{"compound": "Cd2SnSiP4", "space_group": "Ama2", "method": "DFT-r2SCAN", "cell volume [Å³]": 749.3, "number of formula units Z": 4}
{"compound": "AlYIn2N4", "space_group": "No. 1", "method": "DFT-PBEsol", "remark": "doubtful: it relaxed to a cell whose proportions differ from the given one's by over 8%", "cell volume (Z = 2) [Å³]": 233.2}
{"compound": "Ni8Co", "space_group": "No. 139", "method": "r²SCAN+rVV10", "cell volume [Å³]": 187.7, "number of formula units Z": 2}
{"compound": "MgAu2SiS3Se", "space_group": "No. 8", "method": "DFT-HSE06", "cell volume [Å³]": 359.7, "number of formula units Z": 2}
{"compound": "ScC (scandium monocarbide)", "space_group": "No. 12", "method": "DFT-r2SCAN", "cell volume (Z = 4) [Å³]": 104.8, "volume per atom [Å³]": 13.10}
{"compound": "GeVO5P", "space_group": "No. 2", "method": "DFT-HSE06", "cell volume (Z = 2) [Å³]": 203.0}
{"compound": "Hg5MgS2Te4", "space_group": "No. 156", "method": "DFT-PBEsol", "cell volume [Å³]": 373.1, "number of formula units Z": 1, "volume per atom [Å³]": 31.09}
{"compound": "LaB4C4", "space_group": "No. 187", "method": "DFT (LDA)", "cell volume (Z = 1) [Å³]": 112.8}
{"compound": "C12H11CdN5O6", "space_group": "No. 2", "method": "r²SCAN+rVV10", "cell volume (70 atoms) [Å³]": 716.1}
{"compound": "CaGe", "space_group": "No. 63", "method": "DFT-r2SCAN", "cell volume (Z = 4) [Å³]": 196.6, "volume per atom [Å³]": 24.58}
{"compound": "Cu6TlO8I", "space_group": "No. 225", "method": "DFT-r2SCAN", "cell volume [Å³]": 787.2, "number of atoms in the cell": 64}
{"compound": "Hf4UN6", "space_group": "No. 63", "method": "r²SCAN+rVV10", "cell volume [Å³]": 541.6, "number of formula units Z": 4, "volume per atom [Å³]": 12.31}